monoclinic NaRuF5 (C2/c, #15) was studied in DFT (r2SCAN), where its hull distance equals 5 meV/atom, its cohesion energy equals 4.00 eV per atom and its calculated density equals 3.54 g/cm^3.
NaGe<sub>2</sub>N<sub>3</sub> (No. 36) was studied in DFT (r2SCAN), where its hull distance equals 0.0 meV/atom, its cohesion energy equals 4.21 eV per atom and its calculated density equals 4.78 g/cm^3.
Within DFT (r2SCAN), NaGaSiF<sub>6</sub> (No. 149) is found to have a hull distance of 87 meV/atom, a cohesion energy of 4.50 eV per atom and a calculated density of 2.92 g/cm^3.
Within r2SCAN+rVV10, C2H14Cl2CuN10O14 (P-1) is found to have a hull distance of 492 meV/atom, a cohesion energy of 3.64 eV per atom and a calculated density of 2.21 g/cm^3.
MnNbO<sub>4</sub> (No. 12) was studied in r2SCAN+U, where its hull distance equals 27 meV/atom and its calculated density equals 4.56 g/cm^3. In the lab, MnNbO4 (rutile, P42/mnm) shows a density of 5.02 g/cm³ (293 K, pycnometry).
Within r2SCAN+rVV10, CaAgSbTe3 (P21/m) is found to have a hull distance of 73 meV/atom, a cohesion energy of 3.26 eV per atom, a calculated density of 6.05 g/cm^3 and a formation energy E<sub>f</sub> calculated with spin–orbit coupling (SOC) of -0.634 eV per atom.
Within r2SCAN+rVV10, Ba<sub>8</sub>RuAg<sub>2</sub> (No. 12) is found to have a hull distance of 90 meV/atom, a cohesion energy of 2.80 eV per atom and a calculated density of 4.42 g/cm^3.
CuAl2AsSe2 (I-4m2) was studied in DFT (r2SCAN), where its hull distance equals 13 meV/atom, its cohesion energy equals 3.87 eV per atom and its calculated density equals 4.40 g/cm^3.
Within r2SCAN+rVV10, (HCl)<sub>2</sub>(Br<sub>2</sub>) (No. 2) is found to have a hull distance of 22 meV/atom, a cohesion energy of 2.11 eV per atom and a calculated density of 2.82 g/cm^3.
Within DFT (r2SCAN), InOsO<sub>4</sub> (No. 14) is found to have a hull distance of 1 meV/atom, a cohesion energy of 5.05 eV per atom, a calculated density of 8.64 g/cm^3 and a formation energy E<sub>f</sub> calculated with spin–orbit coupling (SOC) of -1.407 eV per atom.
Within r2SCAN+rVV10, RbBi<sub>2</sub>Br<sub>7</sub> (No. 2) is found to have a hull distance of 6 meV/atom, a cohesion energy of 2.70 eV per atom, a calculated density of 5.05 g/cm^3 and a formation energy E<sub>f</sub> calculated with spin–orbit coupling (SOC) of -0.997 eV per atom.
Na<sub>3</sub>MoO<sub>3</sub>F<sub>3</sub> (No. 146) was studied in DFT (r2SCAN), where its hull distance equals 0.0 meV/atom, its cohesion energy equals 4.64 eV per atom and its calculated density equals 3.42 g/cm^3.
Li<sub>2</sub>CaRuF<sub>8</sub> (No. 65) was studied in DFT (r2SCAN), where its hull distance equals 68 meV/atom, its cohesion energy equals 4.47 eV per atom and its calculated density equals 3.44 g/cm^3.
TlCaF<sub>5</sub> (No. 15) was studied in DFT (r2SCAN), where its hull distance equals 63 meV/atom, its cohesion energy equals 4.13 eV per atom, its calculated density equals 4.78 g/cm^3 and its formation energy E<sub>f</sub> calculated with spin–orbit coupling (SOC) equals -2.883 eV per atom.
Within DFT (r2SCAN), CuAuSe<sub>3</sub>S (No. 11) is found to have a hull distance of 28 meV/atom, a cohesion energy of 3.09 eV per atom, a calculated density of 6.75 g/cm^3 and a formation energy E<sub>f</sub> calculated with spin–orbit coupling (SOC) of -0.118 eV per atom.
tetragonal hafnium(IV) fluoride was studied in DFT (r2SCAN), where its hull distance equals 0.0 meV/atom, its cohesion energy equals 6.05 eV per atom, its calculated density equals 7.11 g/cm^3 and its formation energy E<sub>f</sub> calculated with spin–orbit coupling (SOC) equals -4.071 eV per atom. Experimentally, HfF4 (C2/c) has a cohesive energy of 5.97 eV per atom (heats of formation). Experimentally, HfF4 (monoclinic, C2/c) has a density of 7.13 g/cm³ and a formation enthalpy of -461.4 kcal/mol (298 K).